Computed values

formula	case	functional	remark	formation energy with Fermi level at valence band top (charge +1) [eV]
alpha-ZnSO4	Al-for-Zn substitution, under the most favorable growth conditions for the defect	r2SCAN with HSE06 band edges	further charges may be stable; By its imaginary polar vibration the perfect crystal would distort at 0 K, and these numbers are for the undistorted form	-2.40